Calculations on rock-salt yttrium phosphide with r2SCAN+rVV10 yield a total magnetic moment per atom of 0.00 μB per atom. With r2SCAN+rVV10, we obtain for LaPd3H in Pm-3m a total magnetic moment per atom of 0.00 μB per atom. Calculations on Mg2Ru2Al in I4/mmm with PBEsol (remark: the magnetic order is undecided) yield a total magnetic moment per atom of 0.14 μB per atom. With r2SCAN, we obtain for MgCdGeSe4 in Pnma a total magnetic moment per atom of 0.00 μB per atom.